Compound & Space group & Functional & Result \\
\hline
Cu2PdSn4 & No. 166 & DFT (LDA) & unit cell volume (hexagonal axes) 414.2 Å³; number of atoms in the cell 21 \\
C12H12CoS & No. 5 & r2SCAN+rVV10 & unit cell volume (104 atoms) 994.2 Å³; volume per atom 9.560 Å³ \\
CaAu4As2 & R-3m & DFT-r2SCAN & unit cell volume (hexagonal axes) 420.4 Å³; number of formula units Z 3 \\
AsHfS2Sc & No. 166 & r2SCAN+D4 & unit cell volume (hexagonal axes) 664.8 Å³; number of formula units Z 6; volume per atom 22.16 Å³ \\
BaHgSeTe & No. 36 & vdW-DF-cx & unit cell volume 519.7 Å³; number of formula units Z 4 \\
Cu6MoO8 & No. 148 & r2SCAN+U & unit cell volume (hexagonal axes) 484.2 Å³; number of formula units Z 3 \\
HgPb2S5Sn2 & No. 166 & HISS & unit cell volume (hexagonal axes, 30 atoms) 729.7 Å³ \\
AlInO3 & No. 194 & MACE-MPA-0 (machine-learned potential) & unit cell volume (Z = 2) 112.3 Å³; volume per atom 11.23 Å³ \\
IrSeF & P3m1 & HSE06+D3 & unit cell volume 51.14 Å³; number of atoms in the cell 3; volume per atom 17.05 Å³ \\
Hf3Mg3Ni5Pd & No. 35 & DFT-r2SCAN & unit cell volume (24 atoms) 374.4 Å³ \\
GeSi2 & No. 119 & DFT-r2SCAN & unit cell volume (12 atoms) 250.6 Å³ \\
Ag6AsO8P & No. 195 & DFT-PBEsol & unit cell volume (16 atoms) 219.8 Å³ \\
CaIrO6Rh & No. 149 & DFT-PBEsol & unit cell volume (Z = 1) 112.8 Å³ \\
CuSb31O48 & P1 & DFT-HSE06 & unit cell volume (Z = 1) 1434 Å³; volume per atom 17.92 Å³ \\
AsNbPTa & No. 44 & DFT-PBEsol & unit cell volume 130.2 Å³; number of formula units Z 2 \\
YCuAl5 & P4/mmm & BLYP & unit cell volume 132.6 Å³; number of formula units Z 1; volume per atom 18.95 Å³ \\
Mn3PRu3Si2 & No. 189 & DFT-r2SCAN & unit cell volume (9 atoms) 120.8 Å³ \\
Ga4LaPd2 & No. 62 & DFT-r2SCAN & unit cell volume 520.8 Å³; number of atoms in the cell 28; volume per atom 18.60 Å³ \\
Mg4ScSe5 & No. 139 & DFT-PBEsol & unit cell volume (Z = 2) 404.3 Å³ \\
Al2Pd & No. 225 & DFT-PBEsol & unit cell volume (Z = 4) 204.3 Å³ \\
GaAl3N3As & Pm & DFT-PBEsol & unit cell volume 105.2 Å³; number of formula units Z 1; volume per atom 13.15 Å³ \\
1T-Te2Ti & No. 164 & PBE+D3(BJ) & unit cell volume 75.37 Å³; number of atoms in the cell 3; volume per atom 25.12 Å³ \\
LaCo4Tl4 & I4/m & DFT-PBEsol & unit cell volume 344.9 Å³; number of formula units Z 2 \\
9R-BaO3Si & - & DFT-r2SCAN & unit cell volume (hexagonal axes, Z = 9) 532.8 Å³; volume per atom 11.84 Å³ \\
trigonal Te & P3121 & DFT-PBE & unit cell volume (3 atoms) 104.0 Å³ \\
AlCa2O6Ta & No. 123 & MACE-MPA-0 (machine-learned potential) & unit cell volume 119.1 Å³; number of formula units Z 1 \\
Al3PAsSb & C2221 & PET-OMAD-S (machine-learned potential) & unit cell volume 571.9 Å³; number of formula units Z 4 \\
ZnAl2PbO6 & P-6m2 & DFT-r2SCAN & unit cell volume 115.1 Å³; number of formula units Z 1 \\
CaGeNaO5Sc & No. 67 & DFT-r2SCAN & unit cell volume (Z = 4) 480.6 Å³ \\
AlS4W & No. 12 & DFT-PBEsol & unit cell volume 424.6 Å³; number of atoms in the cell 24 \\
Ba2S4Sn & No. 40 & DFT-PBEsol & unit cell volume 819.9 Å³; number of atoms in the cell 28 \\
Yb3Al5O12 & Ia-3d & DFT-r2SCAN & unit cell volume (160 atoms) 1691 Å³; volume per atom 10.57 Å³ \\